Computed values

Crystal & Space group & Functional & Result \\
\hline
CaTa3O8 & Cm & MACE-MPA-0 (machine-learned potential) & unit-cell volume (24 atoms) 354.9 Å³ \\
SrAu2In2 & P4/nmm & r²SCAN & volume of the conventional unit cell (Z = 2) 250.2 Å³; volume per atom 25.02 Å³ \\
Rb2ZnSiTe4 & I-42m & r²SCAN & unit cell volume (16 atoms) 549.6 Å³; volume per atom 34.35 Å³ \\
RhZn3As3 & P21/m & r²SCAN+rVV10 & volume of the conventional unit cell 520.0 Å³; number of atoms in the cell 28 \\